Computed values

| formula | symmetry | method | electron mass (along a) [m_e] | electron mass (along c) [m_e] | electron mass (along b) [m_e] |
|---|---|---|---|---|---|
| Sr2MgBiP | Cmc21 | r2SCAN+rVV10 | 0.17 | 0.74 | 0.88 |